compound, symmetry, theory, result
ZrMn₂C₂, No. 164, r²SCAN, cell volume V (Z = 1) 54.40 Å³
LiOH·4H₂O, No. 1, r²SCAN, cell volume V 102.6 Å³; number of atoms in the cell 15
ZrNi₂, No. 227, r²SCAN, cell volume V 330.5 Å³; number of atoms in the cell 24
RbNbS2, P-6m2, r²SCAN+rVV10, cell volume V 83.28 Å³; number of atoms in the cell 4; volume per atom 20.82 Å³
PbGa2Br4, Cmmm, r²SCAN+rVV10, cell volume V 467.2 Å³; number of atoms in the cell 14
Cu₂BeSnTe₄, No. 82, r²SCANh, cell volume V (16 atoms) 431.7 Å³; volume per atom 26.98 Å³
BaAl₂Te₄, No. 125, r²SCAN, cell volume V 504.7 Å³; number of formula units Z 2
ScTiSi, P-62m, r²SCAN, cell volume V 161.6 Å³; number of formula units Z 3
ilmenite-type magnesium metagermanate, No. 148, optB86b-vdW, "cell volume V (hexagonal axes, Z = 6) 296.7 Å³"
GaAl₅O₉, No. 9, r²SCAN, cell volume V 521.4 Å³; number of formula units Z 4
NiPt₃Si₄Ge₄, No. 123, r²SCAN, cell volume V (Z = 1) 196.1 Å³
Rb₂RaU₂O₇, No. 139, r²SCAN+U, cell volume V (24 atoms) 444.2 Å³